{"formula": "ilmenite NiTiO3", "xc": "rigid-ion Morse (force field)", "remark": "not the ground state", "conventional cell volume (hexagonal axes, 30 atoms) [Å³]": 311.8}
{"formula": "BaMoWO6", "sg": "P312, no. 149", "xc": "SevenNet-l3i5 (machine-learned potential)", "volume of the unit cell [Å³]": 146.1, "number of atoms in the cell": 9, "volume per atom [Å³]": 16.23}
{"formula": "In2B2P3As", "sg": "P-4m2", "xc": "HSE12s", "unit cell volume (8 atoms) [Å³]": 145.5}
{"formula": "NbOI2", "sg": "P-1, no. 2", "xc": "r2SCAN+rVV10", "unit cell volume [Å³]": 216.9, "number of atoms in the cell": 8}
{"formula": "ZrTiW4", "sg": "F-43m, no. 216", "xc": "PBEsol", "unit cell volume (24 atoms) [Å³]": 420.7, "volume per atom [Å³]": 17.53}
{"formula": "Mg4SiGe3", "sg": "Amm2", "xc": "PET-OMat-S (machine-learned potential)", "cell volume [Å³]": 312.0, "number of formula units Z": 2}
{"formula": "CsTa3O6(SeO3)2", "sg": "P-3m1, no. 164", "xc": "BLYP", "conventional cell volume [Å³]": 309.1, "number of atoms in the cell": 18}
{"formula": "Al2CS", "sg": "Pna2_1, no. 33", "xc": "r2SCAN", "conventional cell volume [Å³]": 243.8, "number of atoms in the cell": 16}
{"formula": "Na3Li2ReO6", "sg": "C2, no. 5", "xc": "PBEsol", "volume of the unit cell (24 atoms) [Å³]": 258.2}
{"formula": "Ti2PdPt", "sg": "C2/m", "xc": "r2SCAN", "unit-cell volume [Å³]": 247.3, "number of atoms in the cell": 16, "volume per atom [Å³]": 15.46}
{"formula": "Co4Si3", "sg": "P2_1, no. 4", "xc": "r2SCAN", "unit cell volume (Z = 2) [Å³]": 151.5}
{"formula": "Nb2Si", "sg": "I4/mcm, no. 140", "xc": "HSE06", "cell volume (12 atoms) [Å³]": 192.9, "volume per atom [Å³]": 16.07}